Simulation summary

BiSc4Te3 in P63/mmc | r2SCAN | theoretical density 6.14 g/cc | decomposition energy (negative if stable) 5 meV atom⁻¹ | cohesive energy per atom 4.37 eV/atom | density of states at the Fermi level 0.54 per eV per atom
Ba3NiTa2O9 (barium nickel tantalate) in P-3m1 | r2SCAN+U | splitting between the top valence band and the next same-spin band 0.01 eV
Ga2SiTe in I-42d, positive charge carriers (holes) | HSE06 + SOC | maximum power factor per unit relaxation time (PF/τ) for Seebeck magnitudes ≥ 100 μV/K at 300 K 5.7 ×10¹⁰ W/(m K² s) | maximum power factor per unit relaxation time (PF/τ) for Seebeck magnitudes ≥ 100 μV/K at 600 K 22 ×10¹⁰ W/(m K² s) | maximum power factor per unit relaxation time (PF/τ) for Seebeck magnitudes ≥ 100 μV/K at 900 K 51 ×10¹⁰ W/(m K² s)
KFeMo2O8 in C2/c | r2SCAN+U | B/G ratio 2.11 | compressional wave velocity 3.60 km/s | transverse elastic wave velocity v_t 1.94 km/s | average sound speed v_avg 2.16 km/s | characteristic Debye temperature Θ 253 K | minimum lattice thermal conductivity κ_min 0.64 W/mK